Crystal  Space group  Theory  Result
Al(C4O4)(OH)·3H2O  P-1  r2SCAN+rVV10  conduction-band effective mass 28.00 mₑ
I4_1md TaAs(103) on a R-3 ZnTiO3(10-14) substrate  -  r2SCAN+rVV10  d_min (film–substrate) 2.02 Å; interface dipole (ID) 0.471 eV